First-principles data

PdTaF6 in I4/mmm / r²SCAN / mean Pd Bader volume: 21.4 Å3 / mean Ta Bader volume: 8.7 Å3 / mean F Bader volume: 16.3 Å3
RbAgI3 in Cmc21 / r2SCAN+rVV10 / atomic volume: 44.6 Å³/atom
Tl2AgScCl6 in R-3 / r2SCAN+rVV10 / thallium electric field gradient (V<sub>zz</sub>): 5.18 ×10²¹ V/m² / Tl-site field-gradient asymmetry parameter: 0.00 / silver electric field gradient (V<sub>zz</sub>): 1.89 ×10²¹ V/m² / Ag-site field-gradient asymmetry parameter: 0.00 / scandium electric field gradient (V<sub>zz</sub>): 0.35 ×10²¹ V/m² / Sc-site field-gradient asymmetry parameter: 0.00
SnSr<sub>2</sub> in Pnma, No. 62, C<sub>Sn</sub>, at the chemical potential limit most favorable to the defect / r2SCAN with HSE06 band edges / formation energy at the VBM for charge state +2: 2.67 eV / formation energy at the VBM for charge state +1: 2.66 eV / formation energy at the VBM for charge state 0: 2.38 eV